Simulation summary

IrY6S5 in No. 12 by r2SCAN → colour CIELAB (L*) 64, colour CIELAB (a*) 12, colour CIELAB (b*) 10, colour CIELAB (C*) 16